Task: estimate the PBE0 result for a Ti-for-Zr substitution paired with a Si-for-Zr substitution (Ti(Zr)–Si(Zr)) in monoclinic zirconium oxide (remark: some electrons of Si_Zr–Ti_Zr(-3) may be the host's own; some electrons of Si_Zr(-2) may be the host's own).
Answer: association energy (> 0 is attractive) for (Si(Zr)-Ti(Zr))[-3] from Si(Zr)[-2] + Ti(Zr)[-1] -0.06 eV

Task: estimate the HSE result for a C-site vacancy paired with a C-site vacancy (V(C)–V(C)) in 3C-carborundum.
Answer: association energy (> 0 is attractive) for Fermi energy at the valence band edge -1.38 eV, association energy (> 0 is attractive) for Fermi energy at mid-gap -0.14 eV, association energy (> 0 is attractive) for Fermi energy at the conduction band edge 1.55 eV and association energy (> 0 is attractive) for neutral defects 1.55 eV